r2SCAN+DMFT at 600 K with a fixed double counting gives NbV5C3 (C2/m) a magnetic ions' share of the states at the poorer edge of the gap by DMFT, taken as 0 if there is no gap or a wide band sets it of 0.00 % and an electronic heat capacity coefficient by DMFT of 16.2 mJ/(mol K²).

r2SCAN+DMFT at 600 K with a fixed double counting predicts that Ti2AlC MAX phase (P63/mmc) has a magnetic ions' share of the states at the poorer edge of the gap by DMFT, taken as 0 if there is no gap or a wide band sets it of 0.00 % and an electronic heat capacity coefficient by DMFT of 3.12 mJ/(mol K²). In the lab, it shows a Sommerfeld coefficient of 4.6 mJ/(mol K²) (MAX phase, low-temperature heat capacity).

r2SCAN+DMFT at 600 K with a fixed double counting gives Co2Ga2Ge (P-3m1) a magnetic ions' share of the states at the poorer edge of the gap by DMFT, taken as 0 if there is no gap or a wide band sets it of 0.00 % and an electronic heat capacity coefficient by DMFT of 9.10 mJ/(mol K²).

PBEsol+DMFT at 600 K with a fixed double counting gives AuBe5-type ZrNi5 a magnetic ions' share of the states at the poorer edge of the gap by DMFT, taken as 0 if there is no gap or a wide band sets it of 0.00 % and an electronic heat capacity coefficient by DMFT of 32.16 mJ/(mol K²). When ZrNi5 (F-43m) is measured, the Sommerfeld coefficient is 34.5 mJ/(mol K²) (AuBe5 type).

r2SCAN+DMFT at 600 K with a fixed double counting predicts that Ti3TaC (C2/m) has a magnetic ions' share of the states at the poorer edge of the gap by DMFT, taken as 0 if there is no gap or a wide band sets it of 0.00 % and an electronic heat capacity coefficient by DMFT of 14.5 mJ/(mol K²).

PBEsol+DMFT at 600 K with a fixed double counting predicts that LiCr4GaC2 (Pmma) (double counting: fixed, bands: pbesol, kelvin: 600) has a magnetic ions' share of the states at the poorer edge of the gap by DMFT, taken as 0 if there is no gap or a wide band sets it of 0.00 % and an electronic heat capacity coefficient by DMFT of 32.8 mJ/(mol K²).

PBEsol+DMFT at 600 K with a fixed double counting predicts that Ti2V3H (I-4m2) (double counting: fixed, bands: pbesol, kelvin: 600) has a magnetic ions' share of the states at the poorer edge of the gap by DMFT, taken as 0 if there is no gap or a wide band sets it of 0.00 % and an electronic heat capacity coefficient by DMFT of 27.6 mJ/(mol K²).

PBEsol+DMFT at 600 K with a fixed double counting gives Fe3B5 (P21/m) (double counting: fixed, bands: pbesol, kelvin: 600) a magnetic ions' share of the states at the poorer edge of the gap by DMFT, taken as 0 if there is no gap or a wide band sets it of 0.00 % and an electronic heat capacity coefficient by DMFT of 48.8 mJ/(mol K²).